First-principles data

compound; symmetry; functional; result
Sr2IrPtAl4; Amm2, No. 38; r2SCAN meta-GGA; (ρλ)_max (worst transport axis) 29.8 ×10⁻¹⁶ Ω m²
MnPd2Au9; P4/mmm, No. 123; r2SCAN meta-GGA; "first-neighbor distance r(Au–Au) 2.87 Å; nearest-neighbour Mn–Au distance 2.87 Å; nearest-neighbour Pd–Au distance 2.87 Å"
K2TiMo3O12; R-3m; r2SCAN meta-GGA; "in-plane electron effective mass m*ab 0.96 m_e; effective electron mass in the c direction 20 m_e"
CeTaO4; I41/a; r2SCAN+U; μ_Ce 0.95 μ_B